crystal, space group, system, measured, method, result
Fe8Al3, R-3m, -, -, "phonons alone in PBEsol, with the spins held in order, at 300 K", phonon-limited resistivity at 300 K 31.31 μΩ cm; phonon-limited mean free path of electrons at 300 K 7.6 nm
Zr₅Ge₃, "P6₃/mcm, no. 193", spin-orbit: if heavy, resistivity = 166 μΩ cm, "phonons alone in r2SCAN, at 300 K", phonon-limited resistivity at 300 K 42.36 μΩ cm; mean free path of electrons at 300 K 6.4 nm